With HSE06+SOC, we obtain for electrons in Ag2GaAlO4 (space group P-3m1) a Seebeck coefficient at 600 K and a carrier concentration of 1e+18 cm⁻³ of -487 μV/K, a Seebeck coefficient at 600 K and a carrier concentration of 1e+19 cm⁻³ of -292 μV/K and a Seebeck coefficient at 600 K and a carrier concentration of 1e+20 cm⁻³ of -121 μV/K.